* amorphous Ge41S22Te19Se18: r2SCAN (remark: a learned potential made the glass) static dielectric constant 15.373
* barium indium tin hydride (BaInSnH) (space group P3m1): HSE06 energy of formation -0.54 eV per atom
* nickel boride (Ni₃B) (space group I4̄): r2SCAN resistivity times mean free path along worst axis 18.1 ×10⁻¹⁶ Ω m²
* 3C-SiC, vacancy-mediated Sb diffusion on the Si sublattice, q = 0, unpaired electrons: 1: RPA+ on r2SCAN's orbitals (remark: The program warned of lost_moment; this method missed its lab check) migration barrier (in all three dimensions) 5.12 eV
* Nb-Ru compound Nb₁₁Ru (space group Immm): r2SCAN resistivity times mean free path along worst axis 8.37 ×10⁻¹⁶ Ω m²
* La2Ag2O2TeSe (space group P4mm), Te vacancy, in the growth that favours it most: r2SCAN with HSE06 band edges formation energy with Fermi level at valence band top (charge +2) 0.53 eV, formation energy with Fermi level at valence band top (charge +1) 1.08 eV, formation energy with Fermi level at valence band top (charge 0) 1.67 eV
* ordered In₀.₇₅Al₀.₂₅N (space group Cm): r2SCAN energy of formation -0.41 eV per atom
* Na₂ZnGe₂Se₆ (space group I4/mcm): HSEsol energy of formation -0.72 eV per atom
* calcium palladium gold nitride (Ca₆Pd₂AuN) (space group P2₁/c): r2SCAN states at the Fermi level per eV per atom of its element (Ca 3d) 0.34, states at the Fermi level per eV per atom of its element (Pd 4d) 0.071, states at the Fermi level per eV per atom of its element (Au 5d) 0.025, states at the Fermi level per eV per atom of its element (N 2p) 0.19
* K2VCl3F (space group Immm), spins alternating (001) planes: HSE06 theoretical band gap 3.16 eV
* lithium bismuth sulfide (LiBiS₂) (space group R3̄m): r2SCAN+SOC valence spin splitting 0.00 meV, valence spin splitting coefficient α 0.00 eV Å, conduction spin splitting 0.00 meV, conduction spin splitting coefficient α 0.00 eV Å
* lithium zinc rhodium fluoride (Li₂ZnRhF₈) (space group Cmmm): r2SCAN electron density of states mass 18 m_e, effective density of conduction states at 300 K 1.9e+21 per cm³, distance to the next conduction band of its spin 2.30 eV, distance to the conduction bottom of the other spin 2.03 eV, hole mass 5.9 m_e, hole density of states mass 5.8 m_e